Computed values

HSE06 gives HfZn3 [Pm-3m] a unit cell volume of 66.05 Å³ and a number of atoms in the cell of 4.

r2SCAN gives rock-salt HoTe [Fm-3m] a cell volume of 227.8 Å³ and a number of formula units Z of 4.

r2SCAN predicts that Ca5As2OS [Cmc21] has a cell volume V (Z = 4) of 834.8 Å³.

r2SCAN gives Be2PN3 [Cmc21] a cell volume V of 187.4 Å³ and a number of atoms in the cell of 24.

PBE predicts that 4H-SiC [P63mc] has a conventional cell volume (Z = 4) of 84.37 Å³ and a volume per atom of 10.55 Å³.

r2SCAN gives GdScBe2Si2 [P-6m2] a volume of the conventional unit cell of 98.94 Å³ and a number of atoms in the cell of 6.

r2SCAN predicts that Y3CAs [Cmcm] has a unit cell volume of 437.4 Å³ and a number of atoms in the cell of 20.

SevenNet-l3i5 (machine-learned potential) gives lautite (CuAsS) a volume of the unit cell (Z = 4) of 238.3 Å³.

revTPSS gives manganese aluminate spinel a unit cell volume of 556.1 Å³ and a number of atoms in the cell of 56.

PBEsol+SOC predicts that AuPbBi [F-43m] has a unit cell volume of 333.6 Å³ and a number of formula units Z of 4.

PBE gives SnGe [P63mc] a conventional cell volume of 119.4 Å³ and a number of formula units Z of 2.

vdW-DF-cx predicts that Ta2AlC MAX phase [P63/mmc] has a unit cell volume of 113.5 Å³ and a number of atoms in the cell of 8.

SevenNet-0 (machine-learned potential) gives Gd2TiN3 [Immm] a volume of the unit cell of 159.7 Å³ and a number of atoms in the cell of 12.

PBE predicts that thallium cadmium triiodide [Pnma] has a volume of the unit cell of 793.6 Å³, a number of atoms in the cell of 20 and a volume per atom of 39.68 Å³.

optB88-vdW predicts that TlPbI3 [Cmcm] has a cell volume V of 833.4 Å³ and a number of formula units Z of 4.

vdW-DF-cx predicts that TaNbS2Cl2 [Pm] has a volume of the conventional unit cell of 113.8 Å³ and a number of formula units Z of 1.